- SrTa2O6 (Pnma): DFT-r2SCAN electronic permittivity 4.47, lowest optical vibration at Γ 44 cm⁻¹, highest vibration at Γ, with the longitudinal shift 911 cm⁻¹, mean frequency of the polar vibrations 135 cm⁻¹
- Hg$_{2}$Sn$_{3}$S$_{8}$ (R$\bar{3}$m, no. 166): DFT-r2SCAN electronic permittivity 7.80
- La3AgSnS7 (P63): DFT-r2SCAN electronic permittivity 6.82, lowest optical vibration at Γ 33 cm⁻¹, highest vibration at Γ, with the longitudinal shift 399 cm⁻¹, mean frequency of the polar vibrations 106 cm⁻¹
- RbIBrCl (Cm): DFT-r2SCAN electronic permittivity 3.66
- LaWN3 (R3c): DFT-r2SCAN electronic permittivity 11.50, lowest optical vibration at Γ 87 cm⁻¹, highest vibration at Γ, with the longitudinal shift 983 cm⁻¹
- KNa5Te2F2 (P4/mmm): DFT-r2SCAN electronic permittivity 3.66, lowest optical vibration 53 cm⁻¹, highest vibration at Γ, with the longitudinal shift 339 cm⁻¹, frequency of Na in step with its own copies 158 cm⁻¹
- NaLiZnCl$_{4}$ (Pc, no. 7): DFT-r2SCAN electronic permittivity 2.44
- SnGe2Te3 (P3m1): DFT-r2SCAN electronic permittivity 39.42
- La$_{2}$MgZrO$_{6}$ (R$\bar{3}$, no. 148): DFT-r2SCAN electronic permittivity 4.44, lowest optical vibration at Γ -41 cm⁻¹, highest vibration at Γ, with the longitudinal shift 704 cm⁻¹
- silver dicyanamide (AgC$_{2}$N$_{3}$) (P3$_{1}$21, no. 152): DFT-r2SCAN electronic permittivity 3.84
- antimony sulfide (Sb$_{2}$S$_{3}$) (P2$_{1}$/m, no. 11): DFT-r2SCAN electronic permittivity 10.68 [expt.: Sb2S3 (Pnma): electronic permittivity 9.5 (along c, 320 K, infrared reflectance)]
- CuAsP (P2$_{1}$/c, no. 14): DFT-r2SCAN electronic permittivity 17.09, lowest optical vibration at Γ 78 cm⁻¹, highest vibration at Γ, with the longitudinal shift 373 cm⁻¹